At the r2SCAN level, IrSbP (P21/c) shows an elastic shear modulus of 110 GPa, an E-modulus of 270 GPa, a transverse contraction ratio of 0.23, a theoretical density of 10.2 g/cm^3, a K of 164 GPa and a universal anisotropy index A^U of 0.40.
According to r2SCAN, Sr$_2$LaGaO$_5$ (Fmmm) has an elastic shear modulus of 60.0 GPa, an E-modulus of 152 GPa, a transverse contraction ratio of 0.26, a theoretical density of 5.84 g/cm^3, a K of 106 GPa and a universal anisotropy index A^U of 0.12.
At the r2SCAN level, Ti$_4$Cu$_3$Zn$_2$ (C2/m) shows an elastic shear modulus of 48.3 GPa, an E-modulus of 128 GPa, a transverse contraction ratio of 0.33, a theoretical density of 6.57 g/cm^3, a K of 125 GPa and a universal anisotropy index A^U of 2.5.
According to r2SCAN, Zr$_2$Pd$_2$AlSb (I-42d) has an elastic shear modulus of 59.9 GPa, an E-modulus of 155 GPa, a transverse contraction ratio of 0.30, a theoretical density of 7.30 g/cm^3, a K of 128 GPa and a universal anisotropy index A^U of 0.11.
At the r2SCAN level, Mg$_3$InN$_3$ (R3m) shows an elastic shear modulus of 63 GPa and an E-modulus of 162 GPa.
According to r2SCAN, Zr4Ge3Si (Pm) has an elastic shear modulus of 81.2 GPa, an E-modulus of 203 GPa, a transverse contraction ratio of 0.25, a theoretical density of 6.85 g/cm^3, a K of 136 GPa and a universal anisotropy index A^U of 0.55.
At the r2SCAN level, Ti$_2$Ru$_3$Ge (P-3m1) shows an elastic shear modulus of 131 GPa and an E-modulus of 332 GPa.
At the r2SCAN level, Ag$_3$SiO$_4$ (P4/nmm) shows an elastic shear modulus of 15 GPa and an E-modulus of 42 GPa.